Ca1 K1 O8 Ru2 [P-3m1, trigonal] was studied in HSE, where its calculated Eg equals 0.0 eV.
Within r²SCAN, Ba1 Nb1 S6 Ta1 [P3, trigonal] (remark: signs depend on the cell's orientation) is found to have a SHG tensor component d11 of -32.4 pm/V, a SHG tensor component d33 of -17.0 pm/V, a SHG tensor component d31 of -16.7 pm/V and a SHG tensor component d22 of -10.4 pm/V.
Within r²SCAN+rVV10, In1 Se3 Y1 [R3m, rhombohedral] is found to have an In–Se nearest-neighbor distance of 2.54 angstrom and an Y–Se nearest-neighbor distance of 2.78 angstrom.
Within r²SCAN+rVV10, a Ni(111) coating on CdF2(110) (remark: this method failed a lab check: a work of adhesion's change between two substrates) is found to have an ideal work of separation of 1.32 J m-2, a work of adhesion (limited to the metal's work of cohesion) of 1.32 J m-2 and a contact angle θ of 118 deg.
Ir1 O6 Sr1 V1 [C2, monoclinic] was studied in HSE, where its largest sphere-integrated Ir moment magnitude equals 0.79 μB and its largest sphere-integrated O moment magnitude equals 0.32 μB.
Al6 Mg5 O14 [P-1, triclinic] was studied in a fit to the RPA's screening (on r²SCAN's bands), where its range-separation parameter of the model dielectric function equals 1.46 Å⁻¹.
Within r²SCAN+D4, AsSe3 [C2/c] (no spin) is found to have a ρ_calc of 4.31 g/cm³.
B2 Be1 H6 [Ibam, orthorhombic] was studied in HSE, where its calculated Eg equals 6.5 eV.